Computed values

- C$_3$HfZr$_2$ (space group P3m1): MS0 cell volume 97.11 Å³, number of atoms in the cell 6
- InS$_3$Tl$_4$ (space group I4/m): r2SCAN+rVV10 cell volume 854.1 Å³, number of atoms in the cell 32